Computed values

Compound	Symmetry	Functional	Strongest infrared line [cm-1]	Strongest infrared line's intensity [km/mol]	Total infrared intensity [km/mol]	Highest polar longitudinal frequency [cm-1]
Na2Ta2(P2O7)3	P63/m	DFT (r2SCAN)	949	13841	34105	1319